First-principles data

Task: estimate the r2SCAN+SOC result for GaAl2BP4 (R3m).
Answer: unit-cell volume (hexagonal axes) 439.2 Å³, number of formula units Z 3 and volume per atom 18.30 Å³

Task: estimate the PBEsol result for CaPb3Ge2O8 (C2).
Answer: volume of the unit cell (28 atoms) 422.3 Å³

Task: estimate the HSE06 result for Ba2PbBr3I3 (P-62c).
Answer: unit cell volume 648.1 Å³, number of atoms in the cell 18 and volume per atom 36.01 Å³

Q: What does r2SCAN+rVV10 give for Nb4Ir3Rh (Pmmm)?
A: The volume of the conventional unit cell is 125.2 Å³ and the number of formula units Z is 1.

Q: What does r2SCAN+rVV10 give for RuIrSe4 (P2/m)?
A: The unit-cell volume (Z = 1) is 112.6 Å³ and the volume per atom is 18.77 Å³.

Q: What does r2SCAN give for SrY2Se4 (C2/m)?
A: The volume of the unit cell (Z = 2) is 431.5 Å³.

Q: What does PBEsol give for Fe2Pd3Au (P4/mmm)?
A: The cell volume is 84.41 Å³, the number of formula units Z is 1 and the volume per atom is 14.07 Å³.

Task: estimate the r2SCAN result for CaAlO2 (P-1).
Answer: volume of the unit cell (Z = 14) 728.6 Å³

Q: What does r2SCAN give for Ti3W2Rh (P4/mmm)?
A: The cell volume V is 92.92 Å³ and the number of atoms in the cell is 6.

Q: What does LDA give for ordered In0.8Ga0.2As (Imm2)?
A: The cell volume (20 atoms) is 529.7 Å³.

Task: estimate the vdW-DF2 result for Ca2HfTiO6 (I4/m).
Answer: cell volume V 255.2 Å³, number of formula units Z 2 and volume per atom 12.76 Å³

Task: estimate the PET-OMat-S (machine-learned potential) result for PbSi3 (C2/m).
Answer: unit cell volume (16 atoms) 396.7 Å³ and volume per atom 24.79 Å³

Q: What does revM06 give for Al3BN2P2 (Pm)?
A: The unit cell volume is 103.4 Å³ and the number of formula units Z is 1.

Q: What does PBEsol give for HfZrMoNi (P4mm)?
A: The cell volume V (Z = 1) is 67.20 Å³.

Task: estimate the r2SCAN+rVV10 result for NaBeAlTe3 (C2/c).
Answer: volume of the conventional unit cell (96 atoms) 2710 Å³

Q: What does r2SCAN give for BaIr6Ga12 (R-3m)?
A: The volume of the unit cell (hexagonal axes) is 984.4 Å³, the number of formula units Z is 3 and the volume per atom is 17.27 Å³.

Q: What does r2SCAN give for OsN2F3 (C2/c)?
A: The cell volume V (Z = 4) is 338.6 Å³.

Q: What does rVV10 give for Sn2PtS6 (P-3m1)?
A: The unit cell volume is 198.3 Å³ and the number of formula units Z is 1.

Q: What does LDA give for anatase (titanium(IV) oxide)?
A: The conventional cell volume (12 atoms) is 132.3 Å³.

Q: What does r2SCAN give for RaHg (Cmcm)?
A: The cell volume V (Z = 4) is 330.7 Å³.

Q: What does r2SCAN+rVV10 give for alpha-zirconium (P63/mmc)?
A: The unit cell volume (2 atoms) is 46.54 Å³.

Q: What does r2SCAN give for Ca9As2Se6 (P-31m)?
A: The unit cell volume (17 atoms) is 481.6 Å³.

Task: estimate the r2SCAN+rVV10 result for gray antimony (Sb).
Answer: unit cell volume (hexagonal axes) 184.0 Å³ and number of atoms in the cell 6

Q: What does r2SCAN give for Ga8SbAs7 (F-43m)?
A: The unit cell volume is 1504 Å³ and the number of formula units Z is 4.